DFT-r2SCAN predicts that rhombohedral CaMg2WO6 (calcium magnesium tungsten oxide) (R3) has a hole Fröhlich coupling constant of 6.58 and an average LO phonon energy of 79 meV.

r2SCAN+SOC predicts that the (101) facet of tetragonal intermetallic RuAl8 (I4/mmm) (14.2 Å thick film) has a N(E) within ~0.2 eV of EF of 0.406 states/eV per atom.

PET-OMat-S (machine-learned potential) predicts that Y3AgZn3Si2 (P-62m) has a softest optical mode frequency at q = 0 (negative if unstable) of 99.19 cm⁻¹.

r2SCAN+rVV10 predicts that Y4OsBr4 (C2/c) has an elastic constant C46 of -1.4 GPa.